Simulation summary

With r2SCAN, we obtain for Cu5Au2Ga (space group I4/mmm) a theoretical electronic band gap Eg with SOC included of 0.00 eV.
With HSE06, we obtain for a statistically disordered mixed crystal of Sc2Te2.688S0.312 (space group Fddd) a theoretical electronic band gap Eg with SOC included of 0.38 eV, a theoretical bowing parameter b of the energy gap of 0.84 eV and an optical bowing coefficient including spin–orbit interaction of 0.90 eV.
With HSE06, we obtain for a statistically disordered mixed crystal of Zn0.511Mg0.489Te (space group F-43m) a theoretical electronic band gap Eg with SOC included of 2.42 eV and a theoretical bowing parameter b of the energy gap of 0.57 eV.
Calculations on SnZnNi (space group F-43m) with r2SCAN yield a theoretical electronic band gap Eg with SOC included of 0.00 eV.